With r²SCAN+rVV10, we obtain for Cs2Mn4Se5 (I4/m) a unit cell volume of 1296 Å³, a number of formula units Z of 4 and a volume per atom of 29.45 Å³.
Calculations on CaLa2VO6 (P21/c) with r²SCAN+U yield a unit cell volume (20 atoms) of 268.0 Å³.
Calculations on In3Ga4AlP8 (Pm) with GFN1-xTB (tight binding) yield a volume of the unit cell of 375.6 Å³ and a number of atoms in the cell of 16.
With PET-OMat-S+D3(BJ) (machine-learned potential), we obtain for C12H4F4Cl2O2 (P-1) (remark: doubtful: it relaxed to a cell whose proportions differ from the given one's by over 8%) a volume of the conventional unit cell (24 atoms) of 309.2 Å³.
With BLYP, we obtain for LuCuO2 (R-3m) a unit cell volume (hexagonal axes, 12 atoms) of 186.1 Å³.
Calculations on K2Ag3Cl (P321) with vdW-DF3-opt2 yield a cell volume (Z = 1) of 184.1 Å³.
With PBE+U, we obtain for Ba2FeIrO6 (P-3m1) a cell volume V of 413.7 Å³ and a number of atoms in the cell of 30.
Calculations on MgCrO4·5H2O (P-1) with r²SCAN+rVV10 yield a volume of the unit cell (42 atoms) of 368.8 Å³ and a volume per atom of 8.780 Å³.